Computed values

[r²SCAN] chi-C2Fe5: energy above hull = 173 meV/atom, cohesive energy = 5.33 eV/atom, states at Fermi level = 0.46 per eV per atom, unenhanced Sommerfeld coefficient = 7.56 mJ/(mol K²), density = 7.66 g/cm³
[r2SCAN+rVV10] amorphous 45ZrO2-36HfO2-19MgO (mol%) (remark: a learned potential made the glass): vibrational entropy at 300 K = 2.30 k_B per atom, zero-point energy = 68.2 meV/atom
[r2SCAN+rVV10] CsTl2CdCl5 [I4/mcm]: vibrational entropy (50 K) = 111.6 J/(mol K), vibrational entropy (100 K) = 223.2 J/(mol K), vibrational entropy (200 K) = 360.9 J/(mol K), vibrational entropy (298 K) = 446.4 J/(mol K), vibrational entropy (600 K) = 601.2 J/(mol K), vibrational entropy (1000 K) = 715.5 J/(mol K)
[r²SCAN] tetragonal BeCdO2 [I-42d]: vibrational entropy (50 K) = 7.2 J/(mol K), vibrational entropy (100 K) = 20.4 J/(mol K), vibrational entropy (200 K) = 46.8 J/(mol K), vibrational entropy (298 K) = 70.8 J/(mol K), vibrational entropy (600 K) = 127.6 J/(mol K), vibrational entropy (1000 K) = 175.2 J/(mol K)
[r²SCAN] MgCo2Sn2 [Pmmn]: energy above hull = 111 meV/atom, cohesive energy = 3.50 eV/atom, states at Fermi level = 0.55 per eV per atom, unenhanced Sommerfeld coefficient = 6.55 mJ/(mol K²), density = 7.31 g/cm³, formation energy with spin-orbit coupling = 0.033 eV/atom
[r²SCAN] orthorhombic BaSi [Cmcm]: energy above hull = 13 meV/atom, cohesive energy = 3.87 eV/atom, states at Fermi level = 0.38 per eV per atom, unenhanced Sommerfeld coefficient = 1.80 mJ/(mol K²), density = 4.34 g/cm³
[PBEsol+DMFT] monoclinic AsNiTa2 [P2_1/m], -1% biaxial strain in the (100) plane: electronic heat capacity coefficient γ = 4.700 mJ/(mol K²)
[r²SCAN] tetragonal BaO5PdSm2 [P4/mbm]: vibrational entropy (50 K) = 19.8 J/(mol K), vibrational entropy (100 K) = 70.2 J/(mol K), vibrational entropy (200 K) = 162.0 J/(mol K), vibrational entropy (298 K) = 232.2 J/(mol K), vibrational entropy (600 K) = 374.4 J/(mol K), vibrational entropy (1000 K) = 486.0 J/(mol K)
[r²SCAN] rhombohedral Rh4Zr3 [R-3]: isochoric heat capacity (50 K) = 61.6 J/(mol K), isochoric heat capacity (100 K) = 124.6 J/(mol K), isochoric heat capacity (200 K) = 159.6 J/(mol K), isochoric heat capacity (298 K) = 167.3 J/(mol K), isochoric heat capacity (600 K) = 172.9 J/(mol K), isochoric heat capacity (1000 K) = 173.6 J/(mol K)
[r²SCAN] rhombohedral Ru4Sc3W [R-3m]: energy above hull = 0.0 meV/atom, cohesive energy = 6.20 eV/atom, states at Fermi level = 0.28 per eV per atom, unenhanced Sommerfeld coefficient = 5.20 mJ/(mol K²), density = 9.47 g/cm³, formation energy with spin-orbit coupling = -0.540 eV/atom
[r²SCAN] Zr4C3 [C2/m]: energy above hull = 0.0 meV/atom, cohesive energy = 7.45 eV/atom, states at Fermi level = 0.26 per eV per atom, unenhanced Sommerfeld coefficient = 4.20 mJ/(mol K²), density = 6.33 g/cm³
[r²SCAN] orthorhombic Ge2HoIr [Immm]: isochoric heat capacity (50 K) = 36.0 J/(mol K), isochoric heat capacity (100 K) = 68.8 J/(mol K), isochoric heat capacity (200 K) = 89.6 J/(mol K), isochoric heat capacity (298 K) = 94.8 J/(mol K), isochoric heat capacity (600 K) = 98.4 J/(mol K), isochoric heat capacity (1000 K) = 99.2 J/(mol K)
[r²SCAN] tetragonal Au4ScZr [P4/mmm]: energy above hull = 0.0 meV/atom, cohesive energy = 4.67 eV/atom, states at Fermi level = 0.31 per eV per atom, unenhanced Sommerfeld coefficient = 4.38 mJ/(mol K²), density = 13.81 g/cm³, formation energy with spin-orbit coupling = -0.795 eV/atom
[r²SCAN] orthorhombic CeGeIr [Pnma]: energy above hull = 0.0 meV/atom, cohesive energy = 5.93 eV/atom, states at Fermi level = 1.29 per eV per atom, unenhanced Sommerfeld coefficient = 9.15 mJ/(mol K²), density = 11.39 g/cm³, formation energy with spin-orbit coupling = -0.934 eV/atom
[r²SCAN] monoclinic AgGe2Sr [P2_1/m]: energy above hull = 41 meV/atom, cohesive energy = 3.52 eV/atom, states at Fermi level = 0.24 per eV per atom, unenhanced Sommerfeld coefficient = 2.24 mJ/(mol K²), density = 6.12 g/cm³
[r²SCAN] hexagonal Ge2MgNi3 [P6_3/mmc]: energy above hull = 38 meV/atom, cohesive energy = 4.20 eV/atom, states at Fermi level = 0.44 per eV per atom, unenhanced Sommerfeld coefficient = 6.24 mJ/(mol K²), density = 7.32 g/cm³
[r²SCAN] Ba2MgIn3 [Fmmm]: energy above hull = 58 meV/atom, cohesive energy = 2.65 eV/atom, states at Fermi level = 0.37 per eV per atom, unenhanced Sommerfeld coefficient = 5.22 mJ/(mol K²), density = 5.19 g/cm³
[r2SCAN+rVV10] trigonal AsBaCd2Sb [P3m1]: energy above hull = 16 meV/atom, cohesive energy = 2.87 eV/atom, states at Fermi level = 0.004 per eV per atom, unenhanced Sommerfeld coefficient = 0.05 mJ/(mol K²), density = 6.26 g/cm³, formation energy with spin-orbit coupling = -0.727 eV/atom
[r²SCAN] LaTa2Ru3 [P4/mmm]: energy above hull = 13 meV/atom, cohesive energy = 6.83 eV/atom, states at Fermi level = 0.62 per eV per atom, unenhanced Sommerfeld coefficient = 8.70 mJ/(mol K²), density = 12.41 g/cm³, formation energy with spin-orbit coupling = -0.385 eV/atom
[r²SCAN] orthorhombic CuGaPt2 [Cmmm]: energy above hull = 42 meV/atom, cohesive energy = 5.00 eV/atom, states at Fermi level = 0.29 per eV per atom, unenhanced Sommerfeld coefficient = 2.76 mJ/(mol K²), density = 15.54 g/cm³, formation energy with spin-orbit coupling = -0.449 eV/atom
[r²SCAN] rhombohedral Hf3Nb3Sn2 [R32]: energy above hull = 71 meV/atom, cohesive energy = 5.82 eV/atom, states at Fermi level = 1.26 per eV per atom, unenhanced Sommerfeld coefficient = 23.76 mJ/(mol K²), density = 10.87 g/cm³, formation energy with spin-orbit coupling = -0.214 eV/atom
[r²SCAN] orthorhombic Ba2Ir4MgSi4 [Cmcm]: energy above hull = 15 meV/atom, cohesive energy = 5.68 eV/atom, states at Fermi level = 0.44 per eV per atom, unenhanced Sommerfeld coefficient = 11.3 mJ/(mol K²), density = 8.98 g/cm³, formation energy with spin-orbit coupling = -0.856 eV/atom
[r²SCAN] Ni4CuIn [F-43m]: energy above hull = 124 meV/atom, cohesive energy = 4.10 eV/atom, states at Fermi level = 0.86 per eV per atom, unenhanced Sommerfeld coefficient = 12.18 mJ/(mol K²), density = 9.21 g/cm³
[r²SCAN] tetragonal AlNb5P2 [I4/mcm]: energy above hull = 17 meV/atom, cohesive energy = 6.10 eV/atom, states at Fermi level = 0.47 per eV per atom, unenhanced Sommerfeld coefficient = 8.96 mJ/(mol K²), density = 7.14 g/cm³
[r²SCAN] orthorhombic B2Pt3Rh3 [Cmcm]: energy above hull = 54 meV/atom, cohesive energy = 5.95 eV/atom, states at Fermi level = 0.65 per eV per atom, unenhanced Sommerfeld coefficient = 12.32 mJ/(mol K²), density = 14.74 g/cm³, formation energy with spin-orbit coupling = -0.222 eV/atom
[r2SCAN+rVV10] tetragonal Sb10Sr11 [I4/mmm]: energy above hull = 14 meV/atom, cohesive energy = 3.54 eV/atom, states at Fermi level = 0.31 per eV per atom, unenhanced Sommerfeld coefficient = 15.1 mJ/(mol K²), density = 5.08 g/cm³, formation energy with spin-orbit coupling = -1.188 eV/atom
[r²SCAN] rhombohedral Al2B2O7Sr [R-3c]: vibrational entropy (50 K) = 18 J/(mol K), vibrational entropy (100 K) = 56 J/(mol K), vibrational entropy (200 K) = 132 J/(mol K), vibrational entropy (298 K) = 198 J/(mol K), vibrational entropy (600 K) = 352 J/(mol K), vibrational entropy (1000 K) = 487 J/(mol K)
[r²SCAN] tetragonal Ag2Sc2Y [P4/mbm]: energy above hull = 93 meV/atom, cohesive energy = 3.74 eV/atom, states at Fermi level = 1.03 per eV per atom, unenhanced Sommerfeld coefficient = 12.15 mJ/(mol K²), density = 5.73 g/cm³
[r²SCAN] tetragonal AlLa2Rh4Si3 [P-4m2]: energy above hull = 45 meV/atom, cohesive energy = 5.79 eV/atom, states at Fermi level = 0.70 per eV per atom, unenhanced Sommerfeld coefficient = 16.6 mJ/(mol K²), density = 7.49 g/cm³
[r2SCAN, harmonic, at constant volume] Rh7IrAl8 [P4/mmm]: harmonic heat capacity at 298 K by r2SCAN = 354 J/(mol K)
[r2SCAN+rVV10] amorphous Si0.61Y0.39O1.161N0.429 (remark: a learned potential made the glass): vibrational entropy at 300 K = 1.89 k_B per atom, zero-point energy = 90.1 meV/atom
[r2SCAN+rVV10] amorphous 72.1HfO2-9.3Ta2O5-18.6ZrO2 (mol%) (remark: a learned potential made the glass): vibrational entropy at 300 K = 2.42 k_B per atom, zero-point energy = 68.5 meV/atom